Calculated properties

## Ga2CrTi8 (Immm, orthorhombic)
r2SCAN meta-GGA results
remark: metallic, and in good metals electrons carry most of the heat
bulk/shear modulus ratio: 1.80
compressional wave velocity: 5.87 km s⁻¹
vt: 3.31 km s⁻¹
Debye-averaged speed of sound: 3.69 km s⁻¹
Debye temperature (ΘD): 432 K
κL,min: 1.1 W m-1 K-1

## Sr4Cu3In (Pmm2)
r2SCAN meta-GGA results
remark: metallic, and in good metals electrons carry most of the heat
bulk/shear modulus ratio: 2.19
compressional wave velocity: 3.17 km s⁻¹
vt: 1.69 km s⁻¹
Debye-averaged speed of sound: 1.88 km s⁻¹
Debye temperature (ΘD): 180 K
κL,min: 0.37 W m-1 K-1

## Rh4La2CaAs3 (P-4m2, tetragonal)
r2SCAN meta-GGA results
remark: metallic, and in good metals electrons carry most of the heat
bulk/shear modulus ratio: 2.79
compressional wave velocity: 4.43 km s⁻¹
vt: 2.18 km s⁻¹
Debye-averaged speed of sound: 2.45 km s⁻¹
Debye temperature (ΘD): 270 K
κL,min: 0.67 W m-1 K-1

## La6SbAs2P3 (C2/m)
r2SCAN+rVV10 results
remark: metallic, and in good metals electrons carry most of the heat
bulk/shear modulus ratio: 1.63
compressional wave velocity: 4.79 km s⁻¹
vt: 2.78 km s⁻¹
Debye-averaged speed of sound: 3.09 km s⁻¹
Debye temperature (ΘD): 298 K
κL,min: 0.61 W m-1 K-1

## CaAs2P (P-1, triclinic)
r2SCAN meta-GGA results
bulk/shear modulus ratio: 1.80
compressional wave velocity: 4.53 km s⁻¹
vt: 2.56 km s⁻¹
Debye-averaged speed of sound: 2.85 km s⁻¹
Debye temperature (ΘD): 300 K
κL,min: 0.67 W m-1 K-1

## double perovskite UNiSr2O6
r2SCAN+U results
bulk/shear modulus ratio: 2.46
compressional wave velocity: 5.39 km s⁻¹
vt: 2.77 km s⁻¹
Debye-averaged speed of sound: 3.10 km s⁻¹
Debye temperature (ΘD): 386 K
κL,min: 1.1 W m-1 K-1

## AgTe2O6 (P-31m, trigonal)
r2SCAN meta-GGA results
remark: metallic, and in good metals electrons carry most of the heat
bulk/shear modulus ratio: 3.82
compressional wave velocity: 4.19 km s⁻¹
vt: 1.84 km s⁻¹
Debye-averaged speed of sound: 2.08 km s⁻¹
Debye temperature (ΘD): 256 K
κL,min: 0.75 W m-1 K-1

## Ti3LaBa2O9 (Cmmm, orthorhombic)
r2SCAN+U results
remark: metallic, and in good metals electrons carry most of the heat
bulk/shear modulus ratio: 1.77
compressional wave velocity: 7.26 km s⁻¹
vt: 4.12 km s⁻¹
Debye-averaged speed of sound: 4.58 km s⁻¹
Debye temperature (ΘD): 586 K
κL,min: 1.6 W m-1 K-1

## SnAgLaTe3 (P21/m, monoclinic)
r2SCAN+rVV10 results
bulk/shear modulus ratio: 1.84
compressional wave velocity: 3.21 km s⁻¹
vt: 1.80 km s⁻¹
Debye-averaged speed of sound: 2.01 km s⁻¹
Debye temperature (ΘD): 189 K
κL,min: 0.38 W m-1 K-1

## Fe2TiB4 (Immm, orthorhombic)
r2SCAN meta-GGA results
remark: metallic, and in good metals electrons carry most of the heat
bulk/shear modulus ratio: 1.11
compressional wave velocity: 9.09 km s⁻¹
vt: 5.82 km s⁻¹
Debye-averaged speed of sound: 6.39 km s⁻¹
Debye temperature (ΘD): 937 K
κL,min: 2.8 W m-1 K-1

## sulfospurrite (Ca5Si2O12S)
r2SCAN meta-GGA results
bulk/shear modulus ratio: 1.96
compressional wave velocity: 6.69 km s⁻¹
vt: 3.69 km s⁻¹
Debye-averaged speed of sound: 4.11 km s⁻¹
Debye temperature (ΘD): 516 K
κL,min: 1.4 W m-1 K-1

## Tl2ZnGeTe4 (I-42m)
r2SCAN+rVV10 results
bulk/shear modulus ratio: 1.83
compressional wave velocity: 2.63 km s⁻¹
vt: 1.48 km s⁻¹
Debye-averaged speed of sound: 1.65 km s⁻¹
Debye temperature (ΘD): 157 K
κL,min: 0.32 W m-1 K-1

## PtRhRu2La6 (R3, rhombohedral)
r2SCAN meta-GGA results
remark: metallic, and in good metals electrons carry most of the heat
bulk/shear modulus ratio: 3.14
compressional wave velocity: 3.12 km s⁻¹
vt: 1.48 km s⁻¹
Debye-averaged speed of sound: 1.66 km s⁻¹
Debye temperature (ΘD): 160 K
κL,min: 0.35 W m-1 K-1

## AuSn (Fm-3m)
r2SCAN meta-GGA results
remark: metallic, and in good metals electrons carry most of the heat
bulk/shear modulus ratio: 7.04
compressional wave velocity: 2.93 km s⁻¹
vt: 1.01 km s⁻¹
Debye-averaged speed of sound: 1.15 km s⁻¹
Debye temperature (ΘD): 120 K
κL,min: 0.34 W m-1 K-1

## PdCsH (Cmcm, orthorhombic)
r2SCAN+rVV10 results
bulk/shear modulus ratio: 3.17
compressional wave velocity: 2.37 km s⁻¹
vt: 1.12 km s⁻¹
Debye-averaged speed of sound: 1.26 km s⁻¹
Debye temperature (ΘD): 127 K
κL,min: 0.30 W m-1 K-1

## MnCoO4 (C2/c, monoclinic)
r2SCAN+U results
bulk/shear modulus ratio: 1.57
compressional wave velocity: 6.70 km s⁻¹
vt: 3.93 km s⁻¹
Debye-averaged speed of sound: 4.36 km s⁻¹
Debye temperature (ΘD): 592 K
κL,min: 1.7 W m-1 K-1